Simulation summary

r2SCAN meta-GGA gives Re2OsIrB2 [P3m1] (no spin) a heat of formation of -0.26 eV per atom.
r2SCAN meta-GGA gives Ga3AlP4 [P-43m] (remark: doubtful: it includes the strain energy of another functional's geometry) a heat of formation of -0.57 eV per atom.